Compound	Space group	Case	Method	Result
LiNaO2Rb2	Ibam	-	r2SCAN+rVV10	hole mass (along c) 2.4 m_e; hole mass (along a) 4.1 m_e; hole mass (along b) 23 m_e
HfS8Ti2V	P3m1	at the lattice parameters of HfZrTi2S8	r2SCAN+rVV10	largest spin moment on one atom 1.307 μB